Calculated properties

1. V2O5 [Pnma], chromium substituting for vanadium, site 4c at 0.37 0.25 0.02: r²SCAN+rVV10 with HSE06 band edges (remark: further charges may be stable) 300 K emission peak width (FWHM) for capture of a CBM electron by the +1 charge state 0.58 eV
2. BiSnTaO6 [P-31c]: r2SCAN meta-GGA E above hull 87 meV/atom, cohesion energy 5.55 eV per atom, density 8.15 g/cm^3, SOC-corrected formation energy -2.089 eV per atom
3. Li3Cu2O4 [C2/m]: r2SCAN meta-GGA bulk modulus 73 GPa
4. WSeS [P-3m1]: HSE06 with spin–orbit coupling intrinsic electrical conductivity divided by the relaxation time at 900 K 0.0026 ×10¹⁸ per Ω m s
5. α-Al2O3 [R-3c], Hf on Al's site next to Zr on Al's site: HSE06 hybrid DFT total magnetic moment in charge state +2 0 Bohr magnetons, total magnetic moment in charge state +1 1 Bohr magnetons, total magnetic moment in charge state 0 0 Bohr magnetons, total magnetic moment in charge state -1 1 Bohr magnetons, total magnetic moment in charge state -2 0 Bohr magnetons
6. orthorhombic YbF3, at 600 K: r2SCAN meta-GGA lattice thermal conductivity κL 2.3 W/(m K), phonon thermal conductivity of the isotopically pure crystal 2.3 W/(m K), κph with boundary scattering for 100 nm grains 2.1 W/(m K), lattice contribution to the thermal diffusivity 0.68 mm²/s, heat capacity at constant volume (Cv) 3.37 MJ/(m³ K), anharmonic phonon line width in % of frequency (heat-capacity-weighted average) 7.1
7. Pd5In2Bi [I4/mmm]: r2SCAN meta-GGA EFG tensor eigenvalue Vzz for Bi 12.6 ×10²¹ V/m², quadrupole asymmetry parameter for bismuth 0.00, Bi quadrupolar coupling constant CQ (absolute value) 129 MHz, highest Bi NQR frequency 21.5 MHz
8. Co2Si(P2O7)2 [C2/c], at 600 K: r²SCAN+U median free path of the heat carriers 5.4 nm, thermal-conductivity-weighted median phonon group velocity 2.8 km s⁻¹, median phonon scattering time for heat-carrying modes 2.1 ps